DFT results

At the DFT (PBE) level, FeIr2Ni (space group P-6m2) (remark: another spin order may be lower) shows a total magnetic moment of 1.42 μB/formula unit.

At the r2SCAN+rVV10 level, Ag2TaSbO6 (space group P23, No. 195) shows a total magnetic moment of 0.00 μB/formula unit.

At the HSE06 hybrid DFT level, Bi2TiO5 (space group Cmc2_1, No. 36) shows a total magnetic moment of 0.00 μB/formula unit.

According to r2SCAN+rVV10, Sc2(SeO3)3 (space group P6_3/m, No. 176) has a total magnetic moment of 0.00 μB/formula unit.

According to DFT-LDA, CoRhAs (space group P-62m) (remark: another spin order may be lower) has a total magnetic moment of 1.05 μB/formula unit.

According to r2SCAN meta-GGA, Sc3Sn (space group P6_3/mmc, No. 194) has a total magnetic moment of 2.38 μB/formula unit.

According to HSE06 hybrid DFT, HgAl2SnP4 (space group I-4, No. 82) has a total magnetic moment of 0.00 μB/formula unit.

According to r2SCAN meta-GGA, BaMnS2O8 (space group R-3, No. 148) has a total magnetic moment of 5.00 μB/formula unit.

According to r2SCAN meta-GGA, CoPtAl2 (space group P4/mmm) has a total magnetic moment of 0.91 μB/formula unit.

According to HSE06 hybrid DFT, α-Cr2O3 has a total magnetic moment of 0.00 μB/formula unit.

According to WC, Co2NiAl (space group Fm-3m, No. 225) (remark: another spin order may be lower) has a total magnetic moment of 2.32 μB/formula unit.

According to r2SCAN meta-GGA, CaSc2TeO7 (space group Cmcm, No. 63) has a total magnetic moment of 0.00 μB/formula unit.

At the HSE06 hybrid DFT level, MnNiAl2 (space group P4/mmm, No. 123) shows a total magnetic moment of 3.84 μB/formula unit.

At the HSE06 hybrid DFT level, cubic Na3PSe4 (space group I-43m) shows a total magnetic moment of 0.00 μB/formula unit.

According to r2SCAN meta-GGA, SrCa2Ni9 (space group R-3m, No. 166) has a total magnetic moment of 2.76 μB/formula unit.

At the r2SCAN meta-GGA level, Hf2RhAu3 (space group P4mm, No. 99) shows a total magnetic moment of 0.00 μB/formula unit.